Calculations on CdHgSeTe (space group R3m) with PET-OMat-S (machine-learned potential) yield a unit-cell volume (hexagonal axes, 12 atoms) of 402.6 Å³.
Calculations on ZrTi3S8 (space group C222) with SevenNet-l3i5 (machine-learned potential) yield a unit-cell volume (24 atoms) of 492.4 Å³ and a volume per atom of 20.52 Å³.
Calculations on SeS7 (space group C2/c) with r2SCAN+rVV10 yield a unit-cell volume (Z = 8) of 1651 Å³ and a volume per atom of 25.79 Å³.
With r2SCAN, we obtain for Ta3Co2Au3 (space group P2/m) a unit-cell volume (Z = 2) of 257.0 Å³.
Calculations on Mg5NiIn (space group P4/mmm) with r2SCAN yield a unit-cell volume of 141.8 Å³, a number of formula units Z of 1 and a volume per atom of 20.26 Å³.
Calculations on CuGaW2O6 (space group R3) with HSE06 yield a unit-cell volume (hexagonal axes) of 315.0 Å³, a number of atoms in the cell of 30 and a volume per atom of 10.50 Å³.
Calculations on TaSiC2 (space group P3m1) with PBEsol yield a unit-cell volume of 96.72 Å³ and a number of atoms in the cell of 8.
Calculations on Sr2GaTaO6 (space group I4/m) with PBEsol yield a unit-cell volume of 244.4 Å³ and a number of formula units Z of 2.
With PET-OMat-S (machine-learned potential), we obtain for Sr2Cu6Sn (space group C2/m) a unit-cell volume (18 atoms) of 343.1 Å³ and a volume per atom of 19.06 Å³.
With r2SCAN+rVV10, we obtain for BaZnGeO (space group P4/nmm) a unit-cell volume (Z = 2) of 157.7 Å³.
Calculations on YGe2 (space group Fddd) with PET-OMAD-S (machine-learned potential) yield a unit-cell volume of 505.6 Å³ and a number of formula units Z of 8.
With HSE06, we obtain for IrSiGe (space group Pmn21) a unit-cell volume of 96.89 Å³ and a number of atoms in the cell of 6.
Calculations on SrYAuSe3 (space group P21/m) with PET-OMAD-S (machine-learned potential) yield a unit-cell volume (12 atoms) of 301.5 Å³ and a volume per atom of 25.13 Å³.
With r2SCAN, we obtain for Th5BS4 (space group I4/m) a unit-cell volume of 467.8 Å³ and a number of atoms in the cell of 20.
Calculations on Mg4S3Te (space group Pm) with PBE+D3 yield a unit-cell volume of 403.8 Å³ and a number of formula units Z of 2.
With PBE, we obtain for Cs4Pb4Sn5 (space group Cm) a unit-cell volume (26 atoms) of 1249 Å³.
Calculations on Sc5Se7 (space group C2/m) with r2SCAN yield a unit-cell volume (24 atoms) of 533.3 Å³.
With PET-OMAD-S (machine-learned potential), we obtain for MgNbGa2 (space group P4/mmm) a unit-cell volume (4 atoms) of 64.60 Å³.
Calculations on rhombohedral GeTe with PBEsol yield a unit-cell volume (hexagonal axes, 6 atoms) of 156.7 Å³.
With PBEsol, we obtain for InBBi2 (space group R3m) a unit-cell volume (hexagonal axes) of 317.1 Å³ and a number of formula units Z of 3.
Calculations on In2AlP3 (space group Imm2) with AM05 yield a unit-cell volume (12 atoms) of 287.4 Å³ and a volume per atom of 23.95 Å³.
Calculations on Ba2TiMnO6 (space group Fm-3m) with PET-OMat-S (machine-learned potential) (remark: not the ground state) yield a unit-cell volume of 511.5 Å³ and a number of atoms in the cell of 40.
With r2SCAN, we obtain for Cr2SeS2 (space group C2/c) a unit-cell volume (20 atoms) of 360.8 Å³.
Calculations on Cs2BeO2 (space group P21/c) with r2SCAN+rVV10 yield a unit-cell volume of 424.6 Å³, a number of formula units Z of 4 and a volume per atom of 21.23 Å³.
With PBEsol, we obtain for BaMgGa3 (space group I-4m2) a unit-cell volume of 230.0 Å³ and a number of atoms in the cell of 10.
With PBEsol, we obtain for Ga3AlNP3 (space group R3m) a unit-cell volume (hexagonal axes, Z = 3) of 431.2 Å³.
With r2SCAN, we obtain for ZnIn2Te4 (space group I-4) a unit-cell volume of 480.8 Å³ and a number of formula units Z of 2.
Calculations on Pb2SiO5 (space group C2/c) with r2SCAN+rVV10 yield a unit-cell volume of 441.3 Å³, a number of formula units Z of 4 and a volume per atom of 13.79 Å³.
With PBE, we obtain for Al4AsP3 (space group P-43m) a unit-cell volume (8 atoms) of 171.9 Å³.
With TM, we obtain for KGaH2 (space group Cmcm) a unit-cell volume of 277.3 Å³, a number of formula units Z of 4 and a volume per atom of 17.33 Å³.
With PBEsol, we obtain for MoRh (space group R-3m) a unit-cell volume (hexagonal axes) of 86.12 Å³, a number of atoms in the cell of 6 and a volume per atom of 14.35 Å³.
Calculations on Mg7In5 (space group P4/mmm) with r2SCAN yield a unit-cell volume of 271.0 Å³ and a number of formula units Z of 1.